Computed values

compound  symmetry  theory  result
monoclinic MgAs4  P2_1/c, #14  PBEsol+D3  cell volume V 227.3 Å³; number of formula units Z 2
zinc-blende SiGe  -  PW91  unit cell volume 177.0 Å³; number of formula units Z 4
InPa3N6  Cmc21  r²SCANh  volume of the conventional unit cell 574.8 Å³; number of formula units Z 4; volume per atom 14.37 Å³
hexagonal hafnium disulfide (HfS2)  P6_3mc, #186  r²SCAN+rVV10  unit-cell volume (Z = 2) 135.8 Å³
tetragonal HfMgTi2As2  I4mm, #107  r²SCAN  unit cell volume 211.7 Å³; number of formula units Z 2; volume per atom 17.64 Å³
cubic molybdenum diphosphide (MoP2)  Pa-3, #205  MACE-MPA-0 (machine-learned potential)  volume of the unit cell 217.6 Å³; number of formula units Z 4; volume per atom 18.14 Å³
hexagonal LaPtP  P-6m2, #187  r²SCAN  unit cell volume 63.69 Å³; number of atoms in the cell 3
BaZrN2  P4/nmm  r²SCAN+rVV10  unit cell volume (Z = 2) 144.6 Å³
rock-salt SnS  Fm-3m  GGA-PBEsol  unit-cell volume (8 atoms) 188.3 Å³
trigonal HfZr2CN2  P3m1, #156  MACE-MPA-0 (machine-learned potential)  volume of the conventional unit cell (6 atoms) 73.67 Å³
monoclinic Mg3MnO4  C2/m, #12  rigid-ion Morse (force field)  unit cell volume (16 atoms) 157.9 Å³
orthorhombic CsYHgSe3  Cmcm, #63  HSE  cell volume (24 atoms) 772.6 Å³
Cr2TiS4  C2/m  r²SCAN  conventional cell volume 245.4 Å³; number of formula units Z 2
monoclinic Ga2AlPSe3  Cm, #8  GGA-PBEsol  conventional cell volume 322.4 Å³; number of formula units Z 2
monoclinic Cs2Rb2AgAuP2  C2, #5  r²SCAN  cell volume V 532.2 Å³; number of atoms in the cell 16; volume per atom 33.26 Å³
tetragonal TiRh2Zn  P4/mmm, #123  GGA-PBEsol  cell volume 54.90 Å³; number of formula units Z 1